First-principles data

formula & space group & method & result \\
\hline
RbMnScTe3 & Cmcm & r2SCAN+rVV10 & cell volume (Z = 4) 770.4 Å³; volume per atom 32.10 Å³ \\
cobalt(III) fluoride & I4/mcm & r2SCAN+U & cell volume 441.9 Å³; number of atoms in the cell 32; volume per atom 13.81 Å³ \\
TlAg2RhO4 & P-31m & HSE & cell volume (Z = 3) 343.4 Å³ \\
TiVNi2Si2Ge2 & Fmmm & r²SCAN & cell volume (32 atoms) 413.1 Å³; volume per atom 12.91 Å³ \\